Calculations on MnZr(BO3)2 (R-3) with r2SCAN+U yield a unit cell volume (hexagonal axes) of 312.6 Å³ and a number of formula units Z of 3.
Calculations on CaPd₃B (Pm-3m) with PBEsol+U yield a unit cell volume (5 atoms) of 76.29 Å³ and a volume per atom of 15.26 Å³.
Calculations on CsRbMg2F6 (Fm-3m) with r²SCAN yield a unit cell volume of 561.6 Å³ and a number of formula units Z of 4.
With PET-OMat-S (machine-learned potential), we obtain for HgP2 (Cm) a unit cell volume (Z = 2) of 149.5 Å³.
Calculations on Mn₃FeNi₂ (P4/mmm) with SevenNet-l3i5 (machine-learned potential) (remark: doubtful: it relaxed to a cell whose proportions differ from the given one's by over 8%) yield a unit cell volume (6 atoms) of 69.10 Å³.
Calculations on trithorium tetranitride (Th₃N₄) (R-3m) with optB88-vdW yield a unit cell volume (hexagonal axes) of 358.3 Å³ and a number of atoms in the cell of 21.
With revPBE, we obtain for YbAl2 (Fd-3m) a unit cell volume (24 atoms) of 500.9 Å³ and a volume per atom of 20.87 Å³.
Calculations on Nd₈NiCr₇O₂₄ (P-1) with r2SCAN+U yield a unit cell volume (Z = 1) of 462.0 Å³.
With PBEsol, we obtain for PbHg₃Se₄ (Pmn2₁) a unit cell volume of 500.0 Å³ and a number of atoms in the cell of 16.
With r2SCAN+D3(BJ), we obtain for TaW₂MoSe₈ (Imm2) a unit cell volume of 500.3 Å³ and a number of formula units Z of 2.
Calculations on rock-salt lanthanum monoarsenide with r²SCAN yield a unit cell volume of 238.5 Å³ and a number of atoms in the cell of 8.
Calculations on CrAg₃Au₁₂ (P4/mmm) with r²SCAN yield a unit cell volume of 277.4 Å³ and a number of formula units Z of 1.
Calculations on LiGe₂N₃ (Cmc2₁) with HSE06 yield a unit cell volume of 264.7 Å³, a number of formula units Z of 4 and a volume per atom of 11.03 Å³.
Calculations on WGeSi (I4mm) with PBEsol yield a unit cell volume (6 atoms) of 84.74 Å³.
Calculations on SrBiRhO6 (P-31c) with r²SCAN yield a unit cell volume (18 atoms) of 268.4 Å³ and a volume per atom of 14.91 Å³.
With rMS-RPBEl, we obtain for infinite-layer CaFeO₂ (P4/mmm) a unit cell volume of 50.36 Å³, a number of atoms in the cell of 4 and a volume per atom of 12.59 Å³.
With r²SCAN, we obtain for Cd3(AsO4)2 (C2/m) a unit cell volume (26 atoms) of 366.9 Å³.
With SevenNet-0 (machine-learned potential), we obtain for Ca2Co3Zn (R-3m) a unit cell volume (hexagonal axes, Z = 3) of 296.6 Å³.
Calculations on BeHg3TeS3 (R3m) with mBEEF yield a unit cell volume (hexagonal axes) of 601.0 Å³, a number of atoms in the cell of 24 and a volume per atom of 25.04 Å³.
Calculations on CuSc₂ZrO (P4/mmm) with MACE-MPA-0 (machine-learned potential) yield a unit cell volume (Z = 1) of 83.42 Å³.
With PBEsol, we obtain for Ba2Zn2GeSn (P-6m2) a unit cell volume of 172.4 Å³ and a number of formula units Z of 1.
With PBEsol, we obtain for Ba3AuAg3 (C2/m) a unit cell volume of 882.7 Å³, a number of atoms in the cell of 28 and a volume per atom of 31.53 Å³.
Calculations on SnH7N3O3 (P21/c) with LDA yield a unit cell volume (56 atoms) of 549.9 Å³.
Calculations on TmAu₃ (Pmmn) with PBE yield a unit cell volume of 157.3 Å³, a number of formula units Z of 2 and a volume per atom of 19.66 Å³.